{"compound": "a-Si18.1B8.7Zr8O65.2", "method": "r²SCAN+rVV10", "remark": "a learned potential made the glass", "vibrational entropy S_vib at 300 K [k_B per atom]": 1.84, "zero-point energy (ZPE) [meV atom⁻¹]": 101}
{"compound": "amorphous Al65Si16Hf10Zr9 oxide", "method": "r²SCAN+rVV10", "remark": "a learned potential made the glass", "vibrational entropy S_vib at 300 K [k_B per atom]": 1.74, "zero-point energy (ZPE) [meV atom⁻¹]": 88.8}
{"compound": "Ta4P amorphous alloy", "method": "r2SCAN", "remark": "a learned potential made the glass", "vibrational entropy S_vib at 300 K [k_B per atom]": 4.32, "zero-point energy (ZPE) [meV atom⁻¹]": 30.8}
{"compound": "a-Si18.1La8.7Zr8O65.2", "method": "r²SCAN+rVV10", "remark": "a learned potential made the glass", "vibrational entropy S_vib at 300 K [k_B per atom]": 2.16, "zero-point energy (ZPE) [meV atom⁻¹]": 83.6}
{"compound": "ZrSi amorphous alloy (atomic ratio Zr:Si = 79:21)", "method": "r2SCAN", "remark": "a learned potential made the glass", "vibrational entropy S_vib at 300 K [k_B per atom]": 4.14, "zero-point energy (ZPE) [meV atom⁻¹]": 31.4}
{"compound": "a-Si–Y–Al–O–N (19.6 at.% Si, 12 at.% Y, 8.4 at.% Al, 40.8 at.% O and 19.2 at.% N)", "method": "r²SCAN+rVV10", "remark": "a learned potential made the glass", "vibrational entropy S_vib at 300 K [k_B per atom]": 1.79, "zero-point energy (ZPE) [meV atom⁻¹]": 90.9}
{"compound": "iron-cobalt-zirconium-boron glass (60 at.% Fe, 28 at.% Co, 6 at.% Zr and 6 at.% B)", "method": "r2SCAN", "remark": "a learned potential made the glass", "vibrational entropy S_vib at 300 K [k_B per atom]": 3.46, "zero-point energy (ZPE) [meV atom⁻¹]": 39.4}
{"compound": "a-GeSeS (atomic ratio Ge:Se:S = 31:46:23)", "method": "r²SCAN+rVV10", "remark": "a learned potential made the glass", "vibrational entropy S_vib at 300 K [k_B per atom]": 4.40, "zero-point energy (ZPE) [meV atom⁻¹]": 33.7}
{"compound": "a-Al28.1Hf9.9O62", "method": "r²SCAN+rVV10", "remark": "a learned potential made the glass", "vibrational entropy S_vib at 300 K [k_B per atom]": 1.83, "zero-point energy (ZPE) [meV atom⁻¹]": 84.3}
{"compound": "a-AgGeTeSe (atomic ratio Ag:Ge:Te:Se = 18:27:30:25)", "method": "r²SCAN+rVV10", "remark": "a learned potential made the glass", "vibrational entropy S_vib at 300 K [k_B per atom]": 5.46, "zero-point energy (ZPE) [meV atom⁻¹]": 21.6}
{"compound": "a-Si18.7Ba12.4Ti6.4O62.5", "method": "r²SCAN+rVV10", "remark": "a learned potential made the glass", "vibrational entropy S_vib at 300 K [k_B per atom]": 2.37, "zero-point energy (ZPE) [meV atom⁻¹]": 82.5}
{"compound": "a-Si22.4Al6Ca3.6Ge3.6O64.5", "method": "r²SCAN+rVV10", "remark": "a learned potential made the glass", "vibrational entropy S_vib at 300 K [k_B per atom]": 1.84, "zero-point energy (ZPE) [meV atom⁻¹]": 96.5}